ZnPbS2 [P63mc]
functional: rVV10
unit cell volume: 198.6 Å³
number of formula units Z: 2
volume per atom: 24.83 Å³

BeCd3Se4 [P-43m]
functional: r²SCAN
unit cell volume: 203.6 Å³
number of formula units Z: 1

CaNa2Si4 [R-3m]
functional: r2SCAN+rVV10
conventional cell volume (hexagonal axes, 21 atoms): 507.6 Å³

ZnBi2O4 [Pnma]
functional: r2SCAN+rVV10
unit cell volume (Z = 4): 438.8 Å³

InPd2Hf [P4/mmm]
functional: r2SCAN+SOC
cell volume: 72.32 Å³
number of formula units Z: 1
volume per atom: 18.08 Å³

AlFeTh [C2/m]
functional: r²SCAN
unit cell volume: 238.1 Å³
number of formula units Z: 4

Ba2PdAg3Ga4 [P-4m2]
functional: r²SCAN
unit cell volume: 230.3 Å³
number of formula units Z: 1
volume per atom: 23.03 Å³

Cu2Ca2Si3 [Cmcm]
functional: r²SCAN
unit cell volume: 499.8 Å³
number of atoms in the cell: 28
volume per atom: 17.85 Å³

Re9CN2 [P-62m]
functional: HSE
conventional cell volume (12 atoms): 145.0 Å³

GaSn [Pmmn]
functional: r²SCAN
unit cell volume (Z = 2): 93.52 Å³

PtTi2 [I4/mmm]
functional: LDA
unit cell volume: 90.65 Å³
number of atoms in the cell: 6

PdAu5Ag4 [P2/m]
functional: HSE
cell volume: 172.7 Å³
number of formula units Z: 1

CaCl2F8 [C2/c]
functional: r²SCAN
unit cell volume: 660.9 Å³
number of atoms in the cell: 44

Ga3PdCa2 [Fmmm]
functional: PET-OMat-S (machine-learned potential)
cell volume V: 1033 Å³
number of formula units Z: 8
volume per atom: 21.51 Å³

Sr2TiSnO6 [Fm-3m]
functional: rigid-ion Morse (force field)
volume of the conventional unit cell: 509.4 Å³
number of atoms in the cell: 40

Hg2PbMgS4 [Cm]
functional: HISS
conventional cell volume: 424.5 Å³
number of formula units Z: 2